First-principles data

1. In3GaAlSb5 (space group R3m): HSE unit cell volume (hexagonal axes) 979.6 Å³, number of formula units Z 3, volume per atom 32.65 Å³
2. Mg3Ag2Ga (space group P4/mmm): r²SCAN conventional cell volume (Z = 1) 109.1 Å³